Simulation summary

compound	symmetry	functional	result
Nb$_{3}$V	Fm$\bar{3}$m, no. 225	BLYP	unit cell volume (16 atoms) 283.7 Å³
Rh$_{2}$SnV	Fm$\bar{3}$m, no. 225	PBEsol	cell volume (16 atoms) 242.8 Å³
zinc-blende AsGa	F$\bar{4}$3m, no. 216	r2SCAN	unit cell volume 183.2 Å³; number of atoms in the cell 8
BeNi$_{2}$Si	P2$_{1}$, no. 4	r2SCAN	unit cell volume (Z = 2) 80.00 Å³
CaMgRh2N2	P4/mmm	HSE12s	cell volume V 86.97 Å³; number of atoms in the cell 6
cubic BaTiO3	Pm-3m	WC	volume of the conventional unit cell (Z = 1) 62.63 Å³; volume per atom 12.53 Å³
stishovite (O$_{2}$Si)	-	BKS (force field)	volume of the unit cell 45.75 Å³; number of atoms in the cell 6
S$_{2}$Se$_{2}$Sr$_{5}$Te	Cm, no. 8	PBEsol	cell volume V 595.1 Å³; number of atoms in the cell 20
Co2Te2ClBr	Pmm2	rVV10	cell volume 137.8 Å³; number of formula units Z 1; volume per atom 22.96 Å³
Cu$_{4}$W	R$\bar{3}$m, no. 166	AM05	unit-cell volume (hexagonal axes, 15 atoms) 188.4 Å³; volume per atom 12.56 Å³
tetradymite-type Sb$_{2}$SeTe$_{2}$	R$\bar{3}$m, no. 166	PET-OMAD-S+D3(BJ) (machine-learned potential)	unit cell volume (hexagonal axes) 420.2 Å³; number of atoms in the cell 15; volume per atom 28.01 Å³
Al$_{3}$Co$_{2}$Rh	Cmmm, no. 65	HSE06	unit cell volume 142.0 Å³; number of formula units Z 2; volume per atom 11.83 Å³
B$_{2}$CaNi$_{2}$	I4/mmm, no. 139	r2SCAN+rVV10	volume of the conventional unit cell (Z = 2) 121.7 Å³; volume per atom 12.17 Å³
BiGaTe$_{2}$	C2/m, no. 12	PBEsol	cell volume V 237.5 Å³; number of atoms in the cell 8
Cu$_{3}$KP$_{2}$Rb$_{2}$	R$\bar{3}$m, no. 166	vdW-DF3-opt2	conventional cell volume (hexagonal axes, Z = 3) 584.5 Å³; volume per atom 24.35 Å³
AlScZr$_{2}$	P4/mmm, no. 123	rVV10	unit cell volume (4 atoms) 84.54 Å³